Calculated properties

- Ir2BaBAs (space group I4mm): PET-OMat-S (machine-learned potential) unit cell volume (Z = 2) 199.3 Å³